Simulation summary

aluminum phosphide (100) (F-43m) with a magnesium germanium phosphide (100) (I-42d) overlayer, coincidence cell 2 | r2SCAN+rVV10 | smallest atom-to-atom distance between the two slabs 2.35 angstrom
rhombohedral CsBe₂(BO₃)F₂ (R32, no. 155), p-type carriers | r2SCAN+SOC | Seebeck coefficient (1e+18 cm⁻³ doping, 600 K) 787 uV/K | Seebeck coefficient (1e+19 cm⁻³ doping, 600 K) 588 uV/K | Seebeck coefficient (1e+20 cm⁻³ doping, 600 K) 390 uV/K | Seebeck coefficient (1e+21 cm⁻³ doping, 600 K) 195 uV/K
β-LiAg (Pm-3m, no. 221) | DFT (r2SCAN) | rms Fermi velocity 1.14 ×10⁶ m/s | electron–phonon coupling-weighted log-average phonon energy ħω_log 8.6 meV | coupling-weighted RMS phonon energy 20 meV | λ⟨ω²⟩ 160 meV² | phonon energy at which the cumulative electron-phonon coupling λ(ω) reaches half its total 7.7 meV | highest phonon energy ħω_max 46 meV
TiAl3-type Pd₃In, at 2.5 gigapascals | AM05 | density of states within about 0.2 eV of the Fermi energy 0.429 states/eV per atom | mean Fermi velocity ⟨vF⟩ 6.131 10⁵ m/s